First-principles data

Crystal & Space group & Method & Result \\
\hline
Ru3Zn2Si & P2/m & r²SCAN & unit cell volume 78.23 Å³; number of atoms in the cell 6; volume per atom 13.04 Å³ \\
Au2TaSe & R-3m & PBEsol & unit cell volume (hexagonal axes, 12 atoms) 238.5 Å³; volume per atom 19.88 Å³ \\
Sb2SeTe2 & R3m & PET-MAD-S 1.6+D3(BJ) (machine-learned potential) & unit cell volume (hexagonal axes, Z = 3) 459.9 Å³ \\
FeCoB2 & Pmc21 & PET-OMat-S (machine-learned potential) & unit cell volume (Z = 2) 62.72 Å³ \\
MgHf3N & Pm-3m & r²SCAN & unit cell volume 88.30 Å³; number of atoms in the cell 5; volume per atom 17.66 Å³ \\
Ge2MoO7 & P21 & r²SCAN+rVV10 & unit cell volume (80 atoms) 813.6 Å³ \\
LiAgMgS2 & P3m1 & r²SCAN & unit cell volume (5 atoms) 92.90 Å³ \\
rock-salt BaS & Fm-3m & PBEsol & unit cell volume (8 atoms) 253.8 Å³ \\
RbLiZnS2 & C2/c & r²SCAN+SOC & unit cell volume (20 atoms) 446.4 Å³ \\
MgCdY6Al4 & P4/mmm & HSE06 & unit cell volume (12 atoms) 293.1 Å³; volume per atom 24.43 Å³ \\
Mg2PtSi & P63/mmc & r²SCAN & unit cell volume (Z = 2) 134.8 Å³ \\
Si5O7Cl6 & C2 & r²SCAN & unit cell volume (36 atoms) 801.0 Å³ \\
MgFeIr & P4mm & r²SCAN & unit cell volume (Z = 2) 85.74 Å³ \\
Be3NF3 & Pm-3m & PBE & unit cell volume (Z = 1) 49.75 Å³ \\
MgHg3Se4 & P-43m & r²SCAN & unit cell volume 229.5 Å³; number of formula units Z 1; volume per atom 28.69 Å³ \\
CaAg5 & P6/mmm & PBEsol+SOC & unit cell volume (6 atoms) 120.4 Å³; volume per atom 20.06 Å³ \\
FrRb3I4 & Cmmm & r²SCAN+rVV10 & unit cell volume (Z = 2) 824.5 Å³ \\
W2GeSiTe8 & Pmmm & PBEsol & unit cell volume 342.7 Å³; number of atoms in the cell 12; volume per atom 28.56 Å³ \\
SrMg4Ag2 & P42/mnm & r²SCAN & unit cell volume 331.9 Å³; number of atoms in the cell 14 \\
Ta7W & Cmmm & LDA & unit cell volume 272.4 Å³; number of atoms in the cell 16; volume per atom 17.03 Å³ \\
K3V5O14 (potassium pentavanadate) & P31m & r²SCAN & unit cell volume (Z = 1) 332.2 Å³ \\
PbSnSeTe & P4/mmm & LDA & unit cell volume (4 atoms) 116.8 Å³; volume per atom 29.21 Å³ \\
Ta2NiS5 (tantalum nickel sulfide) & Cmcm & HSE06+D3 & unit cell volume 591.4 Å³; number of formula units Z 4 \\
In3GaAlAs5 & Cm & r²SCAN & unit cell volume 521.2 Å³; number of atoms in the cell 20 \\
Pb4SnSe4Te & Cm & HSE06 & unit cell volume (Z = 2) 598.1 Å³ \\
ScNiAs & P63mc & r²SCAN+rVV10 & unit cell volume 91.62 Å³; number of formula units Z 2 \\
PtNi4 & Immm & r²SCAN & unit cell volume (10 atoms) 116.5 Å³; volume per atom 11.65 Å³ \\
PdPtTe4O10 & P-1 & rVV10 & unit cell volume (16 atoms) 244.1 Å³ \\
LiFe2F5 & Cmcm & r²SCAN+U & unit cell volume (Z = 4) 409.9 Å³ \\
CoIn6 & P4/mmm & r²SCAN & unit cell volume 161.3 Å³; number of atoms in the cell 7 \\
TaRu3AlZn & I4/mmm & MS0 & unit cell volume (24 atoms) 337.5 Å³ \\
Rb2HgO2 & I4/mmm & PBE & unit cell volume 259.4 Å³; number of atoms in the cell 10 \\